Calculated properties

Q: What does AFQMC give for BaHLiO (P4/nmm)?
A: The cohesive energy is 3.829 eV/atom.

Q: What does r2SCAN+rVV10 give for K2MgNpTe4 (P2/m)?
A: The cohesive energy is 3.52 eV/atom, the density ρ is 5.16 g/cc and the ΔH$_{f}$ (incl. SOC) is -1.189 eV/atom.

Q: What does r2SCAN+rVV10 give for BaCaZn (Cmcm)?
A: The cohesive energy is 2.18 eV/atom and the density ρ is 3.52 g/cc.

Task: estimate the r2SCAN result for LuAsSe (Pnma).
Answer: cohesive energy 4.77 eV/atom and density ρ 8.58 g/cc

Q: What does r2SCAN+rVV10 give for Br$_{10}$Ce$_{6}$Co (P$\bar{1}$)?
A: The cohesive energy is 4.45 eV/atom and the density ρ is 4.99 g/cc.

Q: What does r2SCAN give for BaSr$_{3}$Zn$_{2}$ (P4mm)?
A: The cohesive energy is 1.86 eV/atom and the density ρ is 3.78 g/cc.

Task: estimate the r2SCAN+rVV10 result for Ba4AsS2 (Cmcm).
Answer: cohesive energy 4.42 eV/atom and density ρ 4.49 g/cc

Task: estimate the r2SCAN+rVV10 result for TlICl (I4/mmm).
Answer: cohesive energy 2.50 eV/atom, density ρ 5.69 g/cc and ΔH$_{f}$ (incl. SOC) -0.735 eV/atom

Q: What does r2SCAN give for GeP$_{7}$ (P2$_{1}$/c)?
A: The cohesive energy is 3.39 eV/atom and the density ρ is 2.77 g/cc.

Q: What does AFQMC give for Ca$_{2}$O$_{3}$Zn (Immm)?
A: The cohesive energy is 4.836 eV/atom.

Task: estimate the r2SCAN+rVV10 result for CeNa$_{2}$PuSe$_{4}$ (P2/m).
Answer: cohesive energy 4.50 eV/atom and density ρ 5.76 g/cc

Task: estimate the r2SCAN result for CuIrF6 (C2/c).
Answer: cohesive energy 3.76 eV/atom, density ρ 6.36 g/cc, ΔH$_{f}$ (incl. SOC) -1.749 eV/atom and E$_{coh}$ (SOC) 3.69 eV/atom

Task: estimate the r2SCAN result for Ca$_{2}$GeSr (Cmcm).
Answer: cohesive energy 2.92 eV/atom and density ρ 2.86 g/cc

Task: estimate the r2SCAN result for Eu2(CO3)2(C2O4)·2H2O (Amm2).
Answer: cohesive energy 5.31 eV/atom and density ρ 3.08 g/cc

Task: estimate the r2SCAN+rVV10 result for KMgNpTe$_{3}$ (P2$_{1}$/m).
Answer: cohesive energy 3.78 eV/atom, density ρ 5.16 g/cc and ΔH$_{f}$ (incl. SOC) -1.183 eV/atom

Q: What does r2SCAN give for Ag$_{2}$F$_{14}$ZnZr$_{2}$ (C2/m)?
A: The cohesive energy is 4.57 eV/atom and the density ρ is 4.42 g/cc.

Q: What does AFQMC give for sulfur (C222$_{1}$)?
A: The cohesive energy is 2.942 eV/atom.
When S (Fddd) is measured, the cohesive energy is 2.87 eV per atom.

Q: What does r2SCAN+rVV10 give for Ce$_{2}$K$_{3}$S$_{6}$V (C2/m)?
A: The cohesive energy is 4.73 eV/atom and the density ρ is 3.53 g/cc.